Computed values

## Br5NiRb2 in I4mm
r²SCAN results
volume of the conventional unit cell (16 atoms): 549.5 Å³

## rubidium triiodide in Pnma
r2SCAN+rVV10 results
cell volume: 685.3 Å³
number of formula units Z: 4

## Li3Mg2AuO6 in C2/m
r²SCAN results
unit-cell volume (Z = 2): 224.6 Å³

## PtTi4N3 in R-3m
r²SCAN results
cell volume V (hexagonal axes): 265.4 Å³
number of formula units Z: 3
volume per atom: 11.06 Å³

## lanthanum rhodate in R-3c
PBE results
volume of the conventional unit cell (hexagonal axes, 30 atoms): 378.7 Å³

## CoFeGe4 in I422
r²SCAN results
cell volume: 170.6 Å³
number of formula units Z: 2

## BSiTi3 in Cmcm
r²SCAN results
unit-cell volume: 283.4 Å³
number of formula units Z: 4

## BeNi6V in P4/mmm
r²SCAN results
conventional cell volume: 82.40 Å³
number of atoms in the cell: 8

## Sc2SeTe2 in I-4m2
PBE results
cell volume V (10 atoms): 302.5 Å³
volume per atom: 30.25 Å³

## TlI in Cmcm
r²SCAN results
volume of the unit cell (Z = 4): 321.9 Å³

## B14C3Mo2Sc5Ti3 in P3m1
r²SCAN results
unit cell volume (27 atoms): 261.4 Å³

## B6Nb2Zr in R-3m
PBEsol results
unit cell volume (hexagonal axes, Z = 3): 253.7 Å³
volume per atom: 9.397 Å³